Calculations on the lithium platinum selenide Li2PtSe3 (C2/m) with r2SCAN+rVV10 yield a unit-cell volume (Z = 4) of 453.8 Å³. Calculations on SbTaBi2I2 (P-6m2) with optB88-vdW yield a unit-cell volume of 184.7 Å³ and a number of formula units Z of 1.